1. Y₃CuO₅ (P2₁/m): r2SCAN meta-GGA total spin moment 0.00 μB/formula unit
2. Mn3Bi2Se2 (C2/m): r2SCAN meta-GGA magnetic moment 11.05 μB/formula unit
3. Mn₄PAs₃ (Pm): DFT (PBEsol) (remark: another spin order may be lower) total spin moment 6.10 μB/formula unit
4. ScTeSe2 (Cmcm): r²SCAN+D4 total magnetic moment 0.00 μB/formula unit
5. Li₈Au (I4/mmm): DFT (PBEsol) net moment 0.00 μB/formula unit
6. CoNiGe (P6₃/mmc): r2SCAN meta-GGA net magnetic moment per formula unit 0.00 μB
7. Cu4S3 (P63/m): r2SCAN meta-GGA total magnetic moment per formula unit 0.00 μB
8. YTa₃O₉ (P2₁/m): r2SCAN meta-GGA magnetic moment 0.00 μB per formula unit